DFT results

At the r²SCAN+rVV10 level, Bi₂Zn [I4/mmm] shows a volume of the conventional unit cell of 161.1 Å³, a number of formula units Z of 2 and a volume per atom of 26.84 Å³.

According to DFT (r2SCAN), WMo₂N₃ [Cm] has a conventional cell volume of 260.4 Å³ and a number of atoms in the cell of 24.